CrB (Cmcm) was studied in LDA, where its cell volume V equals 63.67 Å³ and its number of formula units Z equals 4.
Within PBE+D3(BJ), PbMgO2 (P4mm) is found to have a cell volume V of 67.10 Å³ and a number of formula units Z of 1.
Within BEEF-vdW, Pd2AgZn (Fm-3m) is found to have a cell volume V of 256.4 Å³ and a number of formula units Z of 4.
Al4SbAs3 (P21) was studied in MS1, where its cell volume V equals 362.2 Å³ and its number of atoms in the cell equals 16.
SiGe5C4 (Cm) was studied in r2SCAN, where its cell volume V equals 265.1 Å³ and its number of atoms in the cell equals 20.
Within rMS-RPBEl, Zn4AuTi (P6/mmm) is found to have a cell volume V of 91.03 Å³ and a number of atoms in the cell of 6.
CuK2P2O7 (P-421m) was studied in r2SCAN, where its cell volume V equals 357.1 Å³ and its number of formula units Z equals 2.
Within PBEsol, PdY (P21/m) (remark: doubtful: it relaxed to a cell whose proportions differ from the given one's by over 8%) is found to have a cell volume V (4 atoms) of 86.29 Å³ and a volume per atom of 21.57 Å³.